Computed values

At the DFT-r2SCAN level, Sc3CSe2 (Immm) shows a mean Bader effective charge Q_B of Sc of 1.68 e, a mean Bader effective charge Q_B of C of -2.24 e and a mean Bader effective charge Q_B of Se of -1.41 e.
According to DFT-r2SCAN, ZnBeSe2 (P-4m2) has a hole effective mass in the ab plane of 0.51 m_0 and a hole effective mass along the c axis of 0.65 m_0.